crystal	space group	functional	result
ScPtB4	Pbam	r2SCAN	calculated band gap Eg 0.00 eV
K3CaNp2O9	P-3m1	r2SCAN	formation energy -2.75 eV per atom